With r²SCAN, we obtain for the neutral V_Fe defect in FeGeSi30 [P1, No. 1] a vacancy-induced Δμ_tot of 0.00 μ_B.

Calculations on a neutral Ga vacancy in Au4Ga3Sb3 [P3m1] with r²SCAN yield a vacancy-induced Δμ_tot of 0.00 μ_B.